Calculated properties

compound  symmetry  theory  electron effective mass in the ab plane [m_0]  electron effective mass along c [m_0]
K2Sn(SH)6  R-3  r²SCAN+rVV10  0.72  0.56
silver hafnium selenide (Ag<sub>4</sub>HfSe<sub>4</sub>)  I-42m  r²SCAN+rVV10  0.27  0.32